With r2SCAN, we obtain for cubic perovskite AgMgF₃ a formation energy of -2.76 eV per atom.